Computed values

PBEsol+DMFT at 600 K with a fixed double counting, paramagnetic predicts that MnNi4Al6 (Immm) (double counting: fixed, bands: pbesol, kelvin: 600) has a paramagnet's gap by DMFT of 0.0 eV, a paramagnet's largest lasting local moment along one axis by DMFT of 1.88 μB and a largest instantaneous local moment along one axis by DMFT of 2.50 μB.
DFT (r2SCAN) gives Ag2ZnGeS4 (Pmn2_1) (300 K) a lattice thermal conductivity within one 100 nm grain (a) of 1.2 W/(m K), a lattice thermal conductivity within one 100 nm grain (b) of 0.59 W/(m K) and a lattice thermal conductivity within one 100 nm grain (c) of 0.77 W/(m K).
DFT (r2SCAN) gives SrAl4O7 (strontium dialuminate) (C2/c) a Frohlich binding (hole) of 470 meV and a Frohlich binding (electron) of 151 meV.
r2SCAN with HSE06 band edges gives crystalline TiAlC2/a-Al2O3, with 4.5 O/nm² at the interface (remark: a learned potential made the glass; doubtful) a hole barrier of 4.273 eV.